DFT results

YHg2 [P6/mmm]
functional: r2SCAN
magnetic moment at the Y site: 0.14 Bohr magnetons

Cs3Ac2NpTe6 [C2/m]
functional: r2SCAN+rVV10
magnetic moment at the Np site: 3.87 Bohr magnetons